Calculated properties

Calculations on trigonal Ni1 O9 Ti3 Zn2 (P-3) with r2SCAN meta-GGA (remark: the magnetic order is undecided) yield a magnetic moment per atom of 0.13 μ_B/atom.
With r2SCAN meta-GGA, we obtain for monoclinic Eu1 O13 Pb4 Sb3 (Cm) a hull distance of 0.0 meV atom⁻¹, an E_coh per atom of 4.47 eV per atom, a calculated density of 8.27 g/cm^3 and a formation energy E_f calculated with spin–orbit coupling (SOC) of -1.648 eV per atom.